PdIrTe6 (R-3) by r²SCAN+rVV10 -> E_f -0.19 eV atom⁻¹
Al2SnSi3O11 (P1) by SevenNet-l3i5+D3(BJ) (machine-learned potential) -> E_f -2.58 eV atom⁻¹
TlPbI3 (Pnma) by r²SCAN -> E_f -0.91 eV atom⁻¹
Cs3La2PuS6 (C2/m) by r²SCAN+rVV10 -> E_f -2.11 eV atom⁻¹
ScHf2Zr3N6 (C2/m) by PBEsol -> E_f -1.97 eV atom⁻¹
Mn2TaTe3 (P21/m) by r²SCAN+rVV10 -> E_f -0.37 eV atom⁻¹
ScP3O9 (Cc) by r²SCAN -> E_f -2.68 eV atom⁻¹
Cu2NiSiS4 (I-42m) by r²SCAN (remark: not the ground state) -> E_f -0.54 eV atom⁻¹
Na2MnSnO4 (P2/c) by r²SCAN+U -> E_f -1.99 eV atom⁻¹
HfO2 (Pbca) by r²SCAN -> E_f -3.79 eV atom⁻¹; vs experiment: HfO2 (monoclinic, P21/c): formation enthalpy = -1144.7 kJ/mol (298 K)
NaLaRuH6 (F-43m) by PBEsol -> E_f -0.55 eV atom⁻¹
BaCuCo2Cl8 (P-1) by r²SCAN+U+rVV10 -> E_f -1.38 eV atom⁻¹
NiCu6Zn (P4/mmm) by r²SCAN -> E_f -0.03 eV atom⁻¹
Mn2AuSe4 (C2/m) by r²SCAN -> E_f -0.54 eV atom⁻¹
Ca5MgAg6 (Immm) by r²SCAN -> E_f -0.25 eV atom⁻¹
K2Ca(CO3)2 (R-3m) by r²SCAN -> E_f -2.17 eV atom⁻¹
LiLaNI (R3m) by r²SCAN -> E_f -1.47 eV atom⁻¹
YRu3AlBi (P-6m2) by HSE06 (remark: doubtful) -> E_f -0.22 eV atom⁻¹
Hf3Pd12Cu (P4/mmm) by r²SCAN -> E_f -0.69 eV atom⁻¹
KGaTe2 (Cc) by r²SCAN+rVV10 -> E_f -0.83 eV atom⁻¹
VIrB (Pnma) by PBEsol -> E_f -0.50 eV atom⁻¹
Ni2GaS3 (Cc) by r²SCAN -> E_f -0.57 eV atom⁻¹
Ni2CuPb (Pmmn) by vdW-DF2 (remark: doubtful: it includes the strain energy of another functional's geometry) -> E_f 0.32 eV atom⁻¹
Li2CuPtO4 (P2/m) by r²SCAN+U -> E_f -1.35 eV atom⁻¹
Ti1.25Sc3.75Ge3 (P6_3/mcm), random alloy by r²SCAN -> E_f -0.83 eV atom⁻¹
CeCuPb (P6_3/mmc) by HSE06 -> E_f -0.80 eV atom⁻¹
Eu5Ta4O15 (P-3m1) by r²SCAN -> E_f -3.28 eV atom⁻¹
Ni2Pd2Au (Pmmm), 1 + 1 superlattice by HSE06 (remark: doubtful: it includes the strain energy of another functional's geometry) -> E_f -0.16 eV atom⁻¹
Y2Mo2Ge2C (C2/m) by r²SCAN -> E_f -0.64 eV atom⁻¹
RbLiN2 (Pmmm) by r²SCAN -> E_f -0.06 eV atom⁻¹
KNa2P (Fm-3m) by rSCAN -> E_f -0.39 eV atom⁻¹
Yb (P6_3/mmc) by r²SCAN -> E_f 0.01 eV atom⁻¹